{"formula": "Cu2BeGeSe4", "sg": "I-42m", "xc": "r2SCAN with independent particles and HSE06's gap, at long wavelengths", "IPA birefringence Δn(0) in the static limit": 0.070, "static refractive index in the independent-particle approximation": 3.02}
{"formula": "Y2ZnS4", "sg": "Fd-3m", "xc": "r2SCAN+rVV10 with independent particles and HSE06's gap, at long wavelengths", "IPA birefringence Δn(0) in the static limit": 0.000, "static refractive index in the independent-particle approximation": 2.39}
{"formula": "monoclinic VHfO4", "sg": "C2/m", "xc": "r2SCAN+U with independent particles and r2SCAN+U's gap, at long wavelengths", "IPA birefringence Δn(0) in the static limit": 0.207, "static refractive index in the independent-particle approximation": 2.22}
{"formula": "CaHg(CO3)2", "sg": "R-3", "xc": "r2SCAN with independent particles and HSE06's gap, at long wavelengths", "IPA birefringence Δn(0) in the static limit": 0.206, "static refractive index in the independent-particle approximation": 1.77}